Calculated properties

| compound | symmetry | theory | remark | result |
|---|---|---|---|---|
| MgSe2 | C2/c | r²SCAN-L | doubtful | unit cell volume 295.3 Å³; number of formula units Z 4; volume per atom 24.61 Å³ |
| Co4Rh | P21/m | DFT-r2SCAN | - | volume of the conventional unit cell 114.4 Å³; number of atoms in the cell 10 |
| trigonal lithium hexafluorozirconate | - | vdW-DF-cx | - | conventional cell volume (9 atoms) 101.5 Å³; volume per atom 11.28 Å³ |
| spinel cadmium indate | - | DFT-PBE | - | unit cell volume (56 atoms) 808.1 Å³ |
| cubic tantalum mononitride | Pm$\bar{3}$m, cubic | DFT-r2SCAN | - | cell volume 75.95 Å³; number of atoms in the cell 6 |
| tetragonal WRh$_{2}$Cu | I4/mmm, tetragonal | MACE-MPA-0 (machine-learned potential) | - | volume of the conventional unit cell (Z = 2) 111.7 Å³ |
| monoclinic Zr$_{3}$Ni$_{4}$Si$_{2}$Ge$_{2}$ | Cm, monoclinic | DFT-PBEsol | - | unit cell volume 315.5 Å³; number of atoms in the cell 22 |
| PtSnS | Pca21 | DFT-PBEsol | - | cell volume V 228.3 Å³; number of formula units Z 4; volume per atom 19.02 Å³ |
| hexagonal Ba$_{2}$CuAuSb$_{2}$ | P$\bar{6}$m2, hexagonal | r²SCAN+rVV10 | - | unit-cell volume (6 atoms) 178.9 Å³ |
| orthorhombic Zr$_{4}$GaC$_{2}$ | Cmcm, orthorhombic | DFT-PBEsol | - | volume of the conventional unit cell 449.1 Å³; number of formula units Z 4 |
| HfNi3 | R-3m | DFT-r2SCAN | - | cell volume (hexagonal axes) 452.9 Å³; number of atoms in the cell 36; volume per atom 12.58 Å³ |
| tetragonal RbAgSe | P4/nmm, tetragonal | r²SCAN+rVV10 | - | volume of the unit cell 164.6 Å³; number of formula units Z 2 |